First-principles data

Pb3Pd2RhCe2La (space group Amm2, #38) by r²SCAN => net magnetic moment 0.00 μB per formula unit
YbGe2VO7 (space group P1, #1) by r²SCAN+U => net moment per formula unit 0.00 μB
OsIrSbTeSeS (space group Pca21, #29) by r²SCAN+rVV10 => total spin moment 0.00 μB per formula unit
Co16Zr6Ge7 (space group Fm-3m, #225) by r²SCAN => total spin moment per formula unit 0.00 μB
CdLi5O3 (space group P2/c, #13) by HSE => net moment 0.00 μB/formula unit
Pt8Rh4Li6Ge3Si3 (space group C2/m, #12) by r²SCAN+rVV10 => net magnetic moment per f.u. 0.00 Bohr magnetons
VYb2O4 (space group P21/c, #14) by r²SCAN+U (remark: the magnetic order is undecided) => magnetic moment per formula unit 0.00 μB
AlMnBeBO6 (space group C2, #5) by HSE => magnetic moment 0.00 μB per formula unit
FePtCsF5 (space group Imma, #74) by PBE+U => net moment per formula unit 0.00 μB
alpha-BiB3O6 (space group C2, #5) by HSEsol => magnetic moment 0.00 μB per formula unit
FeOCl·H2O (space group P21) by r²SCAN+rVV10 => magnetic moment 0.00 μB/formula unit
RuO2 (space group Pa-3) by vdW-DF2 => net moment 0.00 μB/formula unit
Ru4Co3BaO12 (space group Im-3, #204) by r²SCAN (remark: another spin order may be lower) => total magnetic moment per formula unit 11.0 μB
Mn2BaO3 (space group Immm, #71) by r²SCAN => total magnetic moment 0.00 μB per formula unit
spiroffite (Mn2Te3O8) by r²SCAN+U => magnetic moment 0.00 μB per formula unit
AlZr (space group P63/mmc, #194) by r²SCAN => net moment 0.00 μB/formula unit
PbCs3Cl7 (space group P4/mbm, #127) by r²SCAN+rVV10 => total spin moment 0.00 μB/formula unit
Mo3FeB4 (space group Pm, #6) by GGA-PBEsol (remark: another spin order may be lower) => total spin moment 1.62 μB per formula unit
Ta3TiC4 (space group Pm-3m, #221) by GGA-PBEsol => magnetic moment per formula unit 0.00 μB
Bi4Ag3O12 (space group Im-3, #204) by r²SCAN => net magnetic moment 0.00 μB per formula unit
C24H12Cl4FeO10S8 (space group C2/m, #12) by r²SCAN+rVV10 => magnetic moment 4.40 μB/formula unit
La4RbAs2Te3 (space group R-3m, #166) by r²SCAN => net magnetic moment 0.00 μB/formula unit
Hg3Rh5Fe2Mn2 (space group Pmmm, #47) by r²SCAN (remark: the magnetic order is undecided) => total spin moment 17.90 μB/formula unit
Gd2V2O7 (space group Fd-3m) by r²SCAN+U => total spin moment per formula unit 2.00 μB